Calculated properties

## PuKN2 (R-3m)
r²SCAN results
interband ε2 (0.5 eV): 8.9
interband ε2 (0.75 eV): 12
interband ε2 (1 eV): 13
interband ε2 (1.25 eV): 5.4
interband ε2 (1.5 eV): 2.9
interband ε2 (2 eV): 2.2

## MgCu2-type ZrW2(111) contact to hexagonal BN(0001)
r²SCAN+rVV10 with HSE06 band edges results
remark: this method failed a lab check: a barrier's change between two metals on one substrate
electron barrier: 2.04 eV
hole barrier: 3.48 eV

## Ti2Al3 (I4/mmm), (100) surface, 5.6 Å film
r²SCAN results
computed band gap: 0.00 eV

## Cr3HfGe2 (P63/mmc)
r²SCAN results
reflectance (450 nm): 50 %
reflectance (550 nm): 54 %
reflectance (633 nm): 54 %
reflectance (650 nm): 54 %

## TcCs2F6 (P-3m1)
r²SCAN shifted to the HSE06 gap results
refractive index at 589 nm (across c): 1.59
refractive index at 589 nm (along c): 1.57

## TiFeSi (P-62m)
HSEsol results
density of states within about 0.4 eV of the Fermi level: 0.393 states/eV per atom
spin polarisation near the Fermi level: -33.71 %
largest spin moment on one atom: 2.627 μB

## Pt6Pd5Sc (Immm)
r²SCAN results
volume: 15.3 Å³/atom

## L12 Ni3Si(100)/layered perovskite Ca3Ti2O7(100) stack
r²SCAN+rVV10 results
remark: this method failed a lab check: work of separation
work of separation: 1.55 J/m²

## monoclinic Pt6Si5(001) contact to rhombohedral B6As(0001), fit 2
r²SCAN+rVV10 with HSE06 band edges results
remark: this method failed a lab check: a barrier's change between two metals on one substrate
electron barrier: 1.41 eV
hole barrier: 1.98 eV

## FeCoIr3 (R3m)
r²SCAN + SOC results
orbital moments (spins along c, Fe): 0.083 μB

## PtPdCa2 (Fm-3m)
r²SCAN results
elastic constant (C11): 95.4 GPa
elastic constant (C12): 59.3 GPa
elastic constant (C44): 34.1 GPa

## CsHI (Immm)
r²SCAN+rVV10 results
hole mass (along a): 2.2 m_e
hole mass (along b): 3.1 m_e
hole mass (along c): 7.7 m_e

## InAg4Y (F-43m)
DFT-LDA results
remark: doubtful: the average over energy may be far from the value at the Fermi level itself, and can even change the other way
density of states within about 0.2 eV of the Fermi level: 0.141 states/eV per atom

## Co2N (dicobalt nitride) (Pnnm)
r²SCAN results
remark: may be too low, without LO-TO splitting
highest phonon frequency: 588 cm-1

## SbVO4 (C2)
r²SCAN results
highest zone-centre vibration of the computed cell: 893.5 cm⁻¹

## PdInO2 (R-3m)
HSE results
lowest optical phonon at the zone centre (negative if imaginary): 129.2 cm⁻¹

## face-centered cubic Al(100)/tetragonal FeGa3(001) stack
r²SCAN+rVV10 results
remark: this method failed a lab check: work of separation
work of separation: 2.20 J/m²

## ordered HfTa0.25Nb0.75N2 (Pm), neutral Ta on the Nb site (site 3 of 3), 32-atom cell, from the pure elements
MACE-MPA-0 (machine-learned potential) results
formation energy: 0.06 eV

## ordered SnSe0.5S1.5 (P-1)
r²SCAN and r²SCAN+rVV10 results
highest polar longitudinal frequency: 343 cm-1

## SrRbI3 (Cmcm)
HSE results
computed band gap: 4.79 eV

## NaGaGeSe3S (P1)
GGA-PBEsol results
formation energy: -0.60 eV/atom

## BaP3 (C2/m), at 600 K
r²SCAN+rVV10 results
cubic forces at classical thermal displacements percent of harmonic: 25
four phonon percent of heat carrying phonons scattering: 9
tunnelling percent of conductivity: 8

## KSbSeS (C2)
r²SCAN+rVV10 results
computed band gap: 1.47 eV

## Pb2FeTaO6 (I4/m), (100) surface, 5.6 Å film
HSE results
remark: not the ground state
computed band gap: 3.35 eV